formula; space group; case; functional; remark; surface ionization potential [eV]
orthorhombic BaSrMgAs₂ (barium strontium magnesium arsenide); Cmc2₁; (130) face; r²SCAN+rVV10; -; 3.2
tetragonal SrPdF₄ (strontium palladium fluoride); I4/mcm; (112) face, F termination above 2 F, from the bulk band edges; HSE06; -; 7.2
orthorhombic IrAsTe(100); Pmn2₁; 5.9 Å thin film; HSE06; -; 5.0
LaCrO3; R-3c; (11-20) surface, ending in 2 O over O, from the bulk band edges; HSE06; -; 6.3
LiMgAsO4; Pnma; (101) surface, ending in half a plane of Li over 2 O, from the bulk band edges; HSE06; -; 7.4
orthorhombic BiMg₂VO₆ (bismuth magnesium vanadium oxide); Cmcm; (010) face, 2 O termination above V, from the bulk band edges; HSE06; -; 9.3
cubic Sr₆GeO₈(100); Fm3̄m; O termination above Sr₄O₂, from the bulk band edges; HSE06; -; 4.3
orthorhombic Ba(OH)Br(100); Pnma; Br termination above O, from the bulk band edges; r²SCAN; -; 7.1
orthorhombic LiCN(010); Pnma; 9.1 Å thin film; PBEsol; -; 7.7
tetragonal Sr₂Ca₂SbAsO(110); I4mm; a half-occupied layer of Ca termination above Sr₂SbAsO, from the bulk band edges; r²SCAN+rVV10; -; 2.7
tetragonal MgCdS₂ (magnesium cadmium sulfide); I4̄2d; (110) face; r²SCAN; -; 6.6
monoclinic Hg₂Zn₂STe₃(010); Cm; 10.8 Å thin film; PBEsol; -; 5.2
HfZr3O8; I-42m; (112) surface, ending in 2 O over 2 O and HfZr3, from the bulk band edges; HSE06; -; 8.2
monoclinic Sr₅Si₂N₆(111̄); C2/c; Sr termination above N, from the bulk band edges; r²SCAN; -; 2.0
cubic As₄S₆(111); Fd3̄m; -; r²SCAN+rVV10; -; 6.0
KDy(SO4)2·H2O; P21/c; (011) surface, ending in H over 2 O (out of O2H), half a plane of K2O2H2, H (out of O2H) and O, from the bulk band edges; r²SCAN; 4f levels left out; 7.4
monoclinic SrCa₂SnTe₄ (strontium calcium tin telluride); P2/m; (001) face, a half-occupied layer of SrSn termination above 2 Te, from the bulk band edges; r²SCAN+rVV10; -; 3.3
Cu2GaCrO4; P-3m1; (10-10) surface, ending in CuO2 over GaCr, from the bulk band edges; HSE06; -; 5.9
monoclinic K₂SrCd₂O₄ (potassium strontium cadmium oxide); C2/m; (010) face, 7.4 Å thin film; HISS; -; 5.1
orthorhombic RbF·H₂O(100); Pnma; O termination above 2 H, from the bulk band edges; HSE06; -; 9.1
monoclinic Mg₃Nb₂O₈ (magnesium niobium oxide); C2/m; (111) face, a half-occupied layer of O termination above a half-occupied layer of O and Mg, from the bulk band edges; r²SCAN; -; 8.5
monoclinic Sr₅Hf₂N₆ (strontium hafnium nitride); C2/m; (130) face; r²SCAN; -; 2.4
Sr4PbS5; I4/mmm; (100) surface, 6.3 Å film; HSE06; -; 4.0
AgIn2AsS2; I-4m2; (100) surface, ending in AgIn2AsS2 over AgIn2AsS2, from the bulk band edges; HSE06; -; 5.7